Calculated properties

Calculations on cesium rubidium chromium chloride (CsRb$_{2}$CrCl$_{6}$) (P2$_{1}$/c) with r2SCAN+U+rVV10 yield a μ_0M_s of 0.11 T.
Calculations on intermetallic VMnGa (P6$_{3}$/mmc) with DFT-r2SCAN yield a μ_0M_s of 0.45 T and a spin polarization at the Fermi level of 29 %.
With r2SCAN+U, we obtain for Ni$_{4}$O(PO$_{4}$)$_{2}$ (P2$_{1}$/c) a μ_0M_s of 0.30 T.
Calculations on rubidium lithium plutonium bromide (Rb$_{2}$LiPuBr$_{6}$) (P2$_{1}$/c) with r2SCAN+rVV10 yield a μ_0M_s of 0.18 T.
Calculations on manganese palladium arsenide (MnPdAs) (P-62m) with DFT-r2SCAN yield a μ_0M_s of 0.98 T and a spin polarization at the Fermi level of 75 %.
With r2SCAN+U, we obtain for YNi4Au3O12 (Im-3) a μ_0M_s of 0.23 T and a spin polarization at the Fermi level of 100 %.
Calculations on Y5Ir2Sn (I4/mcm) with DFT-r2SCAN yield a μ_0M_s of 0.024 T and a spin polarization at the Fermi level of 7 %.
Calculations on vanadium chromium silicide (V$_{2}$CrSi$_{6}$) (C222) with DFT-r2SCAN yield a μ_0M_s of 0.19 T and a spin polarization at the Fermi level of -44 %.
With DFT-r2SCAN, we obtain for CaPu$_{2}$B$_{10}$O$_{19}$ (C2) a μ_0M_s of 0.36 T.
Calculations on MgNi14Cu (Amm2) with DFT-r2SCAN yield a μ_0M_s of 0.60 T and a spin polarization at the Fermi level of -69 %.
With DFT-r2SCAN, we obtain for intermetallic ScMg (Pmmn) a μ_0M_s of 0.063 T and a spin polarization at the Fermi level of -8 %.
With DFT-r2SCAN, we obtain for zinc chromium nitride (Zn$_{2}$CrN$_{3}$) (Cmc2$_{1}$) a μ_0M_s of 0.17 T and a spin polarization at the Fermi level of 100 %.
Calculations on C$_{10}$H$_{9}$CuN$_{3}$O$_{6}$PV (P-1) with r2SCAN+rVV10 yield a μ_0M_s of 0.038 T.
With r2SCAN+U+rVV10, we obtain for thallium nickel iron chloride (TlNiFe$_{2}$Cl$_{8}$) (Cm) a μ_0M_s of 0.27 T.
Calculations on intermetallic BaSr$_{4}$Ir (C2/m) with DFT-r2SCAN yield a μ_0M_s of 0.027 T and a spin polarization at the Fermi level of -4 %.
With DFT-r2SCAN, we obtain for La7Ni2Te2 (Imm2) a μ_0M_s of 0.001 T and a spin polarization at the Fermi level of 3 %.
Calculations on barium cadmium cobalt fluoride (BaCdCoF$_{6}$) (P-31c) with r2SCAN+U yield a μ_0M_s of 0.23 T.
With DFT-r2SCAN, we obtain for Yb$_{2}$Cu(SO$_{4}$)$_{2}$(TeO$_{3}$)$_{2}$ (P-1) a μ_0M_s of 0.12 T.
With DFT-r2SCAN, we obtain for Ce$_{3}$RhPt$_{2}$InPb$_{2}$ (Amm2) a μ_0M_s of 0.053 T and a spin polarization at the Fermi level of 11 %.
With DFT-r2SCAN, we obtain for titanium tin hydride (Ti$_{3}$SnH$_{2}$) (Ama2) a μ_0M_s of 0.21 T and a spin polarization at the Fermi level of -14 %.
Calculations on rubidium copper magnesium fluoride (Rb$_{2}$CuMgF$_{6}$) (P4/mmm) with DFT-r2SCAN yield a μ_0M_s of 0.086 T and a spin polarization at the Fermi level of -100 %.
Calculations on intermetallic Ba$_{2}$Mg$_{4}$Zn$_{3}$In (P-4m2) with DFT-r2SCAN yield a μ_0M_s of 0.027 T and a spin polarization at the Fermi level of 5 %.
Calculations on intermetallic Y$_{2}$Fe$_{4}$Co$_{13}$ (R3m) with DFT-r2SCAN yield a μ_0M_s of 1.53 T and a spin polarization at the Fermi level of -61 %.
Calculations on strontium zinc iridium oxide (Sr$_{4}$ZnIr$_{3}$O$_{12}$) (P-1) with DFT-r2SCAN yield a μ_0M_s of 0.24 T and a spin polarization at the Fermi level of -96 %.
With DFT-r2SCAN, we obtain for vanadium aluminum arsenide (V$_{6}$AlAs) (Pm-3) a μ_0M_s of 0.15 T and a spin polarization at the Fermi level of -38 %.
With r2SCAN+rVV10, we obtain for cesium lithium plutonium chloride (CsLiPuCl$_{6}$) (P-31c) a μ_0M_s of 0.16 T.
Calculations on Ti3Te2Se2 (C2/m) with DFT-r2SCAN yield a μ_0M_s of 0.037 T and a spin polarization at the Fermi level of -29 %.
Calculations on lithium iron chromium oxide (Li$_{3}$Fe$_{4}$CrO$_{8}$) (C2/m) with r2SCAN+U yield a μ_0M_s of 0.54 T.
With r2SCAN+rVV10, we obtain for C$_{22}$H$_{24}$CuN$_{14}$O$_{6}$ (P-1) a μ_0M_s of 0.018 T.
With DFT-r2SCAN, we obtain for intermetallic Ru$_{4}$RhGa$_{5}$ (P4/mmm) a μ_0M_s of 0.036 T and a spin polarization at the Fermi level of -4 %.
Calculations on rubidium thallium plutonium selenide (Rb$_{3}$TlPu$_{2}$Se$_{6}$) (C2/m) with r2SCAN+rVV10 yield a μ_0M_s of 0.24 T.
Calculations on Ba2CaIrO6 (Fm-3m) with DFT-r2SCAN yield a μ_0M_s of 0.00 T.